Q: What does PBE give for Rb3TlO3 (P-1)?
A: The magnetic moment per atom is 0.0 μ_B/atom.

Q: What does r2SCAN give for RhSbSe (P213)?
A: The magnetic moment per atom is 0.0 μ_B/atom.

Task: estimate the r2SCAN+rVV10 result for K3AlBi2 (Ibam).
Answer: magnetic moment per atom 0.0 μ_B/atom

Q: What does HSE06+D3 give for InAlSe3 (Cmc21)?
A: The magnetic moment per atom is 0.0 μ_B/atom.

Q: What does r2SCAN give for rhombohedral Ni4Ga3 (R-3, rhombohedral)?
A: The magnetic moment per atom is 0.0 μ_B/atom.

Task: estimate the r2SCAN result for hexagonal CeNiAl (P-62m, hexagonal).
Answer: magnetic moment per atom 0.0 μ_B/atom

Q: What does r2SCAN+rVV10 give for B2 strontium monotelluride?
A: The magnetic moment per atom is 0.0 μ_B/atom.

Q: What does r2SCAN give for Ba3Ge2O7 (C2)?
A: The magnetic moment per atom is 0.0 μ_B/atom.

Q: What does PBEsol give for BiHfTaO6 (Pna21)?
A: The magnetic moment per atom is 0.0 μ_B/atom.

Q: What does r2SCAN+rVV10 give for β-silver orthomolybdate?
A: The magnetic moment per atom is 0.0 μ_B/atom.

Q: What does r2SCAN+D4 give for monoclinic Ti2O3(TeO3) (P21, monoclinic)?
A: The magnetic moment per atom is 0.0 μ_B/atom.

Task: estimate the r2SCAN+rVV10 result for monoclinic CuFeCl6 (P2/m, monoclinic).
Answer: magnetic moment per atom 0.9 μ_B/atom

Task: estimate the r2SCAN+rVV10 result for orthorhombic ScTaO2F4 (Amm2, orthorhombic).
Answer: magnetic moment per atom 0.0 μ_B/atom

Task: estimate the r2SCAN+rVV10 result for tetragonal CsRb2I2Br (I4/mmm, tetragonal).
Answer: magnetic moment per atom 0.0 μ_B/atom

Q: What does LDA give for Sc2OsIn (Fm-3m)?
A: The magnetic moment per atom is 0.0 μ_B/atom.

Q: What does r2SCAN give for tetragonal KAuH3 (I4/mmm, tetragonal)?
A: The magnetic moment per atom is 0.0 μ_B/atom.

Task: estimate the r2SCAN+rVV10 result for cubic Pt6AuSb (Fm-3m, cubic).
Answer: magnetic moment per atom 0.0 μ_B/atom

Task: estimate the rev-vdW-DF2 result for rhombohedral NaCd4P3 (R-3m, rhombohedral).
Answer: magnetic moment per atom 0.0 μ_B/atom

Task: estimate the r2SCAN result for trigonal ordered K0.5Li0.5InSb (P3m1, trigonal).
Answer: magnetic moment per atom 0.0 μ_B/atom

Task: estimate the r2SCAN result for monoclinic Sr2SiS4 (P21, monoclinic).
Answer: magnetic moment per atom 0.0 μ_B/atom

Task: estimate the r2SCAN result for rhombohedral Na8Pd3As (R-3m, rhombohedral).
Answer: magnetic moment per atom 0.0 μ_B/atom

Q: What does r2SCAN give for tetragonal ZrAuIn2 (P4/mmm, tetragonal)?
A: The magnetic moment per atom is 0.0 μ_B/atom.

Q: What does r2SCAN+rVV10 give for Sr13Sn5Te18 (Cm)?
A: The magnetic moment per atom is 0.0 μ_B/atom.

Task: estimate the WC result for Ti2CoCu (P4/mmm).
Answer: magnetic moment per atom 0.1 μ_B/atom